At the r2SCAN+U level, tetragonal Cu1 Fe1 Lu1 O5 Sr1 (P4mm, tetragonal) shows a unit cell volume (9 atoms) of 110.2 Å³ and a volume per atom of 12.25 Å³.
At the HSE level, WC-type ZrTe shows a volume of the unit cell of 47.46 Å³, a number of atoms in the cell of 2 and a volume per atom of 23.73 Å³.
At the HSE12 level, rhombohedral Nb3 O6 W1 (R3, rhombohedral) shows a unit cell volume (hexagonal axes, Z = 3) of 332.1 Å³ and a volume per atom of 11.07 Å³.
According to r²SCAN, BaZn(PO4)F (P21/c) has a unit cell volume of 478.1 Å³, a number of formula units Z of 4 and a volume per atom of 14.94 Å³.
At the r2SCAN+rVV10 level, K4H3Cl (Cmmm) shows a volume of the unit cell of 396.8 Å³ and a number of atoms in the cell of 16.
According to rVV10, C16H20S2 (P-1) (remark: doubtful: the cell isn't fully relaxed) has a volume of the conventional unit cell of 345.1 Å³ and a number of atoms in the cell of 38.
At the GGA-PBE level, trigonal Al1 As1 Ga1 N1 (P3m1, trigonal) shows a conventional cell volume (Z = 1) of 66.34 Å³.
According to GGA-PBEsol, hexagonal Lu3 N1 Te3 (P-62m, hexagonal) has a unit cell volume of 180.3 Å³ and a number of formula units Z of 1.
According to r²SCAN, trigonal Al1 Be1 Ni3 Si5 (P3m1, trigonal) has a cell volume V (Z = 1) of 128.3 Å³.
According to GGA-PBEsol, vacancy-ordered double perovskite Cs2TeCl6 (Fm-3m, cubic) has a cell volume V of 1135 Å³, a number of atoms in the cell of 36 and a volume per atom of 31.52 Å³.
According to HSEsol, orthorhombic Al2 Ba1 Se3 Te1 (Aem2, orthorhombic) has a volume of the unit cell (Z = 4) of 830.5 Å³.
At the r2SCAN+U level, monoclinic Au1 Fe1 O6 Sr2 (C2/m, monoclinic) shows a unit-cell volume of 246.4 Å³, a number of formula units Z of 2 and a volume per atom of 12.32 Å³.